Computed values

r²SCAN run on Nb₂CaO₆ (Pbcn) finished: max. phonon frequency = 907 cm^-1, mean phonon frequency = 371 cm^-1, first-moment Debye temperature = 713 K, widest gap in the phonon density of states = 0 cm^-1, E_ZPE = 69.1 meV per atom, constant-volume specific heat capacity at 298 K = 0.526 kJ/(kg K)
r²SCAN run on Zr₂BaF₁₀ (C2/c) finished: max. phonon frequency = 638 cm^-1, highest LO phonon frequency at Γ = 638 cm^-1, mean phonon frequency = 267 cm^-1, first-moment Debye temperature = 513 K, widest gap in the phonon density of states = 16 cm^-1, E_ZPE = 49.7 meV per atom
r2SCAN+rVV10 run on AgMgGaTe3 (Cm) finished: max. phonon frequency = 284 cm^-1, highest LO phonon frequency at Γ = 284 cm^-1, mean phonon frequency = 131 cm^-1, first-moment Debye temperature = 250 K, widest gap in the phonon density of states = 11 cm^-1, E_ZPE = 24.3 meV per atom
r2SCAN+rVV10 run on InSbSe₃ (Pnma) finished: max. phonon frequency = 223 cm^-1, mean phonon frequency = 123 cm^-1, first-moment Debye temperature = 236 K, widest gap in the phonon density of states = 0 cm^-1, E_ZPE = 22.9 meV per atom, constant-volume specific heat capacity at 298 K = 0.254 kJ/(kg K)
r²SCAN run on Ga (Cmcm) finished: max. phonon frequency = 190 cm^-1, mean phonon frequency = 102 cm^-1, first-moment Debye temperature = 195 K, widest gap in the phonon density of states = 0 cm^-1, E_ZPE = 18.9 meV per atom, constant-volume specific heat capacity at 298 K = 0.349 kJ/(kg K); vs measured: Ga (Cmce): Debye temperature 325 K (single crystal, crystalline state)
r²SCAN run on Rb₂Se₂O₇ (C2/c) finished: max. phonon frequency = 986 cm^-1, highest LO phonon frequency at Γ = 986 cm^-1, mean phonon frequency = 341 cm^-1, first-moment Debye temperature = 654 K, widest gap in the phonon density of states = 210 cm^-1, E_ZPE = 63.4 meV per atom
r²SCAN run on NbS (P-6m2) finished: max. phonon frequency = 387 cm^-1, mean phonon frequency = 247 cm^-1, first-moment Debye temperature = 474 K, widest gap in the phonon density of states = 49 cm^-1, E_ZPE = 45.9 meV per atom, constant-volume specific heat capacity at 298 K = 0.351 kJ/(kg K)
r²SCAN run on Ba6Os2ON6 (R-3) (remark: may be too low, without LO-TO splitting) finished: max. phonon frequency = 887 cm^-1
r²SCAN run on Ti₂BaF₁₀ (C2/c) finished: max. phonon frequency = 740 cm^-1, highest LO phonon frequency at Γ = 740 cm^-1, mean phonon frequency = 300 cm^-1, first-moment Debye temperature = 575 K, widest gap in the phonon density of states = 0 cm^-1, E_ZPE = 55.8 meV per atom
r²SCAN run on Ir₄Si₅ (P2₁/m) finished: max. phonon frequency = 506 cm^-1, mean phonon frequency = 252 cm^-1, first-moment Debye temperature = 484 K, widest gap in the phonon density of states = 48 cm^-1, E_ZPE = 46.9 meV per atom, constant-volume specific heat capacity at 298 K = 0.214 kJ/(kg K)
r²SCAN run on B2 InY (Pm-3m) finished: max. phonon frequency = 184 cm^-1, mean phonon frequency = 107 cm^-1, first-moment Debye temperature = 205 K, widest gap in the phonon density of states = 0 cm^-1, E_ZPE = 19.8 meV per atom, constant-volume specific heat capacity at 298 K = 0.239 kJ/(kg K)
r2SCAN+U run on VO2 (C2/m) finished: max. phonon frequency = 867 cm^-1, highest LO phonon frequency at Γ = 813 cm^-1, mean phonon frequency = 410 cm^-1, first-moment Debye temperature = 787 K, widest gap in the phonon density of states = 0 cm^-1, E_ZPE = 76.3 meV per atom; vs measured: VO2 (semiconducting (low-temperature), P21/c): Debye temperature 750 K (150 to 300 K, calorimetric, heat capacity)
r2SCAN+rVV10 run on ScAgBaTe₃ (P2₁/m) finished: max. phonon frequency = 239 cm^-1, highest LO phonon frequency at Γ = 239 cm^-1, mean phonon frequency = 106 cm^-1, first-moment Debye temperature = 203 K, widest gap in the phonon density of states = 9 cm^-1, E_ZPE = 19.7 meV per atom
r²SCAN run on NiCrTiS4 (Imma) (remark: may be too low, without LO-TO splitting) finished: max. phonon frequency = 403 cm^-1
r²SCAN run on ZnYF₅ (C2/c) finished: max. phonon frequency = 621 cm^-1, highest LO phonon frequency at Γ = 621 cm^-1, mean phonon frequency = 249 cm^-1, first-moment Debye temperature = 478 K, widest gap in the phonon density of states = 0 cm^-1, E_ZPE = 46.3 meV per atom
r²SCAN run on Ir₂BaB₂ (I4/mmm) finished: max. phonon frequency = 682 cm^-1, mean phonon frequency = 283 cm^-1, first-moment Debye temperature = 543 K, widest gap in the phonon density of states = 158 cm^-1, E_ZPE = 52.7 meV per atom, constant-volume specific heat capacity at 298 K = 0.188 kJ/(kg K)
r²SCAN run on Pd₂La₂AsPO₂ (P4mm) finished: max. phonon frequency = 486 cm^-1, mean phonon frequency = 196 cm^-1, first-moment Debye temperature = 376 K, widest gap in the phonon density of states = 7 cm^-1, E_ZPE = 36.5 meV per atom, constant-volume specific heat capacity at 298 K = 0.289 kJ/(kg K)
r2SCAN+rVV10 run on C₂H₁₀N₂O₁₂S₄Zn₃ (C2/c) finished: max. phonon frequency = 3339 cm^-1, highest LO phonon frequency at Γ = 3339 cm^-1, mean phonon frequency = 870 cm^-1, first-moment Debye temperature = 1669 K, widest gap in the phonon density of states = 1410 cm^-1, E_ZPE = 161.8 meV per atom
r2SCAN+rVV10 run on Ge₃As₂Te₆ (R-3m) (remark: has imaginary modes; may be too low, without LO-TO splitting) finished: max. phonon frequency = 192 cm^-1
r2SCAN+rVV10 run on C₆H₆Br₃N (P2₁/m) finished: max. phonon frequency = 3242 cm^-1, highest LO phonon frequency at Γ = 3236 cm^-1, mean phonon frequency = 1015 cm^-1, first-moment Debye temperature = 1947 K, widest gap in the phonon density of states = 1282 cm^-1, E_ZPE = 188.8 meV per atom
r²SCAN run on NbTaO₂N₂ (C2/m) finished: max. phonon frequency = 1025 cm^-1, highest LO phonon frequency at Γ = 1025 cm^-1, mean phonon frequency = 384 cm^-1, first-moment Debye temperature = 737 K, widest gap in the phonon density of states = 0 cm^-1, E_ZPE = 71.4 meV per atom
r²SCAN run on MgGe(SO4)3 (R3c) finished: max. phonon frequency = 1384 cm^-1
r²SCAN run on dolomite-type SrSn(BO3)2 (R-3) finished: max. phonon frequency = 1392 cm^-1, highest LO phonon frequency at Γ = 1392 cm^-1, mean phonon frequency = 517 cm^-1, first-moment Debye temperature = 992 K, widest gap in the phonon density of states = 253 cm^-1, E_ZPE = 96.2 meV per atom
r2SCAN+U run on ZrCrSbO₆ (P4₂nm) finished: max. phonon frequency = 793 cm^-1, mean phonon frequency = 395 cm^-1, first-moment Debye temperature = 757 K, widest gap in the phonon density of states = 29 cm^-1, E_ZPE = 73.4 meV per atom, constant-volume specific heat capacity at 298 K = 0.455 kJ/(kg K)